First-principles data

compound; functional; remark; result
a-Ga12As33Se55; r²SCAN+rVV10; a learned potential made the glass; "constant-volume specific heat (harmonic approximation, 500 K) 0.320 J g⁻¹ K⁻¹; constant-volume specific heat (harmonic approximation, 600 K) 0.322 J g⁻¹ K⁻¹"
a-Ge24Te11Se65; r²SCAN+rVV10; a learned potential made the glass; "constant-volume specific heat (harmonic approximation, 100 K) 0.208 J g⁻¹ K⁻¹; constant-volume specific heat (harmonic approximation, 150 K) 0.248 J g⁻¹ K⁻¹; constant-volume specific heat (harmonic approximation, 200 K) 0.268 J g⁻¹ K⁻¹; constant-volume specific heat (harmonic approximation, 250 K) 0.279 J g⁻¹ K⁻¹; constant-volume specific heat (harmonic approximation, 300 K) 0.285 J g⁻¹ K⁻¹; constant-volume specific heat (harmonic approximation, 400 K) 0.292 J g⁻¹ K⁻¹"